We ran r²SCAN+rVV10 on tetragonal CdGa2SnP4 [No. 82] (temperature: 300) and found that its lattice contribution to the thermal conductivity at room temperature, maximized over direction (Boltzmann equation, r2SCAN functional) is 27.32 W/(m·K), its average lattice thermal conductivity κL at room temperature without isotope scattering (Boltzmann transport equation, r2SCAN) is 28.77 W/(m·K), its four-phonon (4ph) share of scattering among the phonons responsible for heat transport at room temperature from the Peierls–Boltzmann equation in r2SCAN is 13.7 %, its phonon mean free path at 50% cumulative lattice thermal conductivity at room temperature (BTE, r2SCAN) is 401.5 nm, its lattice thermal conductivity κa at room temperature from r2SCAN BTE calculations is 27.32 W/(m·K) and its b-axis κl at room temperature obtained by solving the BTE with the r²SCAN functional is 27.32 W/(m·K).
We ran r²SCAN + spin-orbit coupling on electron transport in rhombohedral CdIn4P4S [No. 160] and found that its max. power factor/τ (T = 300 K) is 1.2 ×10¹⁰ W/(m K² s), its max. power factor/τ (T = 600 K) is 3.2 ×10¹⁰ W/(m K² s) and its max. power factor/τ (T = 900 K) is 5.7 ×10¹⁰ W/(m K² s).